{"compound": "monoclinic La2Ni2Zn", "space_group": "No. 12", "method": "optPBE-vdW", "unit cell volume (Z = 2) [Å³]": 210.7}
{"compound": "Ta2Nb4Mo3W3", "space_group": "Cm", "method": "HSE06", "unit cell volume (Z = 2) [Å³]": 397.6}
{"compound": "HfZrSnS6", "space_group": "R3", "method": "LDA", "unit cell volume (hexagonal axes) [Å³]": 574.7, "number of atoms in the cell": 27}
{"compound": "hexagonal BaPdAs", "space_group": "No. 187", "method": "AM05", "unit cell volume (Z = 1) [Å³]": 76.76, "volume per atom [Å³]": 25.59}
{"compound": "tetragonal MgGa2SnP4", "space_group": "No. 82", "method": "r²SCAN", "unit cell volume (Z = 2) [Å³]": 359.7}
{"compound": "TaMoB", "space_group": "Cmcm", "method": "r²SCAN", "unit cell volume (Z = 4) [Å³]": 153.2}
{"compound": "cubic CoNiAs", "space_group": "No. 216", "method": "r²SCAN", "unit cell volume (12 atoms) [Å³]": 154.7}
{"compound": "tetragonal Pt5Ag", "space_group": "No. 123", "method": "HSE06", "unit cell volume [Å³]": 92.91, "number of atoms in the cell": 6, "volume per atom [Å³]": 15.48}
{"compound": "rhombohedral ScInS2", "space_group": "No. 160", "method": "r²SCAN+rVV10", "unit cell volume (hexagonal axes, 12 atoms) [Å³]": 268.3}
{"compound": "tetragonal NiCoMn2Se4", "space_group": "No. 82", "method": "r²SCAN", "unit cell volume (16 atoms) [Å³]": 360.2, "volume per atom [Å³]": 22.51}
{"compound": "Li2Mo6N9H", "space_group": "P3m1", "method": "r²SCAN", "unit cell volume [Å³]": 171.5, "number of atoms in the cell": 18, "volume per atom [Å³]": 9.530}
{"compound": "tetragonal Sr2RuMnO6", "space_group": "No. 87", "method": "r²SCAN", "remark": "not the ground state; doubtful: the run may have ended in a false, metastable or unconverged electronic or spin state", "unit cell volume (20 atoms) [Å³]": 232.1}
{"compound": "trigonal Ru5Pd2Si2Ge2", "space_group": "No. 156", "method": "GGA-PBEsol", "unit cell volume [Å³]": 156.7, "number of formula units Z": 1}
{"compound": "rhombohedral Ti2AsTe2", "space_group": "No. 166", "method": "rev-vdW-DF2", "unit cell volume (hexagonal axes) [Å³]": 340.5, "number of formula units Z": 3, "volume per atom [Å³]": 22.70}
{"compound": "monoclinic LiAg2La3O6", "space_group": "No. 12", "method": "GGA-PBEsol", "unit cell volume (24 atoms) [Å³]": 445.7, "volume per atom [Å³]": 18.57}
{"compound": "hexagonal titanium nitride", "space_group": "No. 189", "method": "GFN1-xTB (tight binding)", "unit cell volume (6 atoms) [Å³]": 58.75}
{"compound": "InGaS2", "space_group": "P-3m1", "method": "PET-OMAD-S+D3(BJ) (machine-learned potential)", "unit cell volume [Å³]": 179.3, "number of atoms in the cell": 8}
{"compound": "Cd2OS", "space_group": "I-42d", "method": "r²SCAN", "unit cell volume (Z = 4) [Å³]": 324.3}
{"compound": "orthorhombic W5Mo", "space_group": "No. 65", "method": "HISS", "unit cell volume (Z = 2) [Å³]": 187.8}
{"compound": "ice VIII (water)", "space_group": "No. 141", "method": "r²SCAN0", "unit cell volume [Å³]": 151.7, "number of atoms in the cell": 24}
{"compound": "AuSbS2", "space_group": "R3m", "method": "vdW-DF", "unit cell volume (hexagonal axes) [Å³]": 337.7, "number of formula units Z": 3}
{"compound": "rock-salt lead telluride", "space_group": "No. 225", "method": "LDA", "unit cell volume (8 atoms) [Å³]": 256.5}
{"compound": "monoclinic NiTa2Se5", "method": "r²SCAN+rVV10", "unit cell volume (Z = 4) [Å³]": 709.1}
{"compound": "rhombohedral BaRa2Sc3Si3H3", "space_group": "No. 146", "method": "r²SCAN", "unit cell volume (hexagonal axes, Z = 3) [Å³]": 913.2}
{"compound": "rock-salt sodium bromide", "space_group": "No. 225", "method": "GGA-PBEsol", "unit cell volume (Z = 4) [Å³]": 208.4}
{"compound": "Ca5B3O9F", "space_group": "Cm", "method": "GGA-PBEsol", "unit cell volume [Å³]": 447.4, "number of formula units Z": 2}
{"compound": "hexagonal Y3Ru4Al12", "space_group": "No. 194", "method": "r²SCAN", "unit cell volume [Å³]": 634.2, "number of formula units Z": 2, "volume per atom [Å³]": 16.69}
{"compound": "rhombohedral FePt2Ni2", "space_group": "No. 160", "method": "GGA-PBEsol", "unit cell volume (hexagonal axes) [Å³]": 191.4, "number of atoms in the cell": 15}
{"compound": "monoclinic Cs3Mg3Br7Cl2", "space_group": "No. 12", "method": "PBEsol+D3(BJ)", "unit cell volume (Z = 2) [Å³]": 870.4}
{"compound": "tetragonal KMg2Cd2As3", "space_group": "No. 115", "method": "GGA-PBEsol", "unit cell volume [Å³]": 201.1, "number of formula units Z": 1}
{"compound": "L12 TiPd3", "method": "EAM (force field)", "unit cell volume (4 atoms) [Å³]": 62.91}
{"compound": "cubic Pd2ZrGa", "space_group": "No. 225", "method": "rev-vdW-DF2", "unit cell volume (Z = 4) [Å³]": 264.6, "volume per atom [Å³]": 16.54}